Crystal	Space group	Method	Lowest r2SCAN vibrational frequency among modes that double the unit cell (negative for an imaginary mode) [1/cm]	r2SCAN wavenumber of the highest optical mode at Γ excluding the non-analytical term [1/cm]	Lowest zone-center optical phonon frequency from r2SCAN (imaginary modes shown as negative) [1/cm]	Average phonon frequency (r2SCAN) [1/cm]	E_ZPE (r2SCAN) [meV/atom]	Ratio of upper to lower edge energy of the lowest-energy phonon gap with the r2SCAN meta-GGA (taken as 1 if gapless)
Ag2BeSiSe4	I-4	r2SCAN+rVV10, harmonic	27	478	24	197	36.7	1.08